DFT results

| Compound | Symmetry | Method | Average Bader volume per Dy atom [Å3] | Average Bader volume per Pt atom [Å3] | Average Bader volume per Si atom [Å3] |
|---|---|---|---|---|---|
| DyPt₂Si₂ | P4/nmm, #129 | r2SCAN meta-GGA | 15.8 | 23.5 | 11.3 |